Calculated properties

Calculations on Cd substituting for Ga in Nb6CrGa2 [P31m] (1 in 6) with r2SCAN yield an a of 7.333 angstrom, a c-axis length of 3.292 angstrom, an average nearest-neighbor distance at the 9-coordinate dopant site of 2.844 angstrom and a relative change in volume per atom of 1.268 %.

Calculations on Rb2NaAsF6 [Fm-3m] with sX-LDA yield a theoretical largest gap near E$_{F}$ of 5.707 eV and a theoretical E$_{LUMO}$ − E$_{HOMO}$ of 5.707 eV.

Calculations on C$_{6}$H$_{6}$Br$_{2}$O$_{3}$ [C2/c] with r²SCAN+rVV10 yield an electron band mass of 3.70 mₑ.

With r2SCAN, we obtain for Ba$_{3}$BeN$_{2}$Se [P4/mmm] a lowest q = 0 optical phonon frequency ν$_{opt}$ (minus sign if imaginary) of -124.2 cm-1.

Calculations on interstitial Ca in Ca4SiN4 [P21/c] (in the growth that favours it most) with r²SCAN with HSE06 band edges (remark: further charges may be stable) yield an E$_{form}$ at the VBM (q = +1) of 2.02 eV and an E$_{form}$ at the VBM (q = 0) of 4.45 eV.

With PBEsol+DMFT at 300 K with a fixed double counting, we obtain for FeB-type MnB [Pnma] (double counting: fixed, bands: pbesol, kelvin: 300) a share of the density of states projected onto magnetic ions at the poorer gap edge in dynamical mean-field theory (0 if there is no gap or a wide band sets it) of 0.00 %.

With r²SCAN+rVV10, we obtain for K$_{3}$La$_{2}$AcS$_{6}$ [C2/m] a ⟨V$_{Bader}$⟩(K) of 21.6 Å³, a ⟨V$_{Bader}$⟩(La) of 21.6 Å³, a ⟨V$_{Bader}$⟩(Ac) of 25.0 Å³ and a ⟨V$_{Bader}$⟩(S) of 36.6 Å³.

Calculations on Ca$_{2}$ScPuN$_{4}$ [P2/m] with r2SCAN yield an energy above the hull (EAH) of 12 meV atom⁻¹, a cohesive energy per atom of 5.35 eV/atom, a crystal density of 6.39 g/cm^3 and a formation energy with SOC of -1.569 eV/atom.